crystal  space group  case  method  remark  result
Hf3Zr4TiN8  R-3m  -  HSE06  -  DOS within ~0.4 eV of EF 0.279 states/eV per atom
Al3As3Ga4Sb4  R3m  -  PBEsol  -  formation energy from the elements -0.21 eV per atom
NiMnIn2O6  P21/c  -  r²SCAN+U  -  magnitude of e²qQ/h at the Mn site 14.2 MHz; highest zero-field quadrupole resonance frequency of the Mn nuclei 3.78 MHz; indium electric field gradient (Vzz) -9.10 ×10²¹ V/m²; asymmetry parameter of the electric field gradient at In 0.72; magnitude of e²qQ/h at the In site 170 MHz; highest zero-field quadrupole resonance frequency of the In nuclei 27.1 MHz
Ca-Ni-Zn compound Ca2Ni2Zn3  C2/m  -  r2SCAN  -  ρλ along the worst axis 23.5 ×10⁻¹⁶ Ω m²
Zr-Ta-Ga compound ZrTaGa  Ima2  -  r2SCAN  -  optical absorption per unit volume of a small spherical particle in water between 400 and 700 nm 14 μm²/μm³; optical absorption per unit volume of a small spherical particle in water between 700 and 1350 nm 4.8 μm²/μm³
AsBr2IZn3  Pm  -  r²SCAN+rVV10  -  ⟨V_Bader⟩(Zn) 15.8 Å³; ⟨V_Bader⟩(As) 30.1 Å³; ⟨V_Bader⟩(I) 44.3 Å³; ⟨V_Bader⟩(Br) 37.9 Å³
TaNbWMo  I4/mmm  -1.5% biaxial strain in the (001) plane  MACE-MPA-0 (machine-learned potential)  -  lowest zone-center optical phonon frequency (negative if imaginary) 126.3 cm-1
Ag (111) (Fm-3m)/CdAs2O6 (10-10) (P-31m) stack  -  -  r²SCAN+rVV10  this method failed a lab check: work of separation  work of separation 1.01 J/m2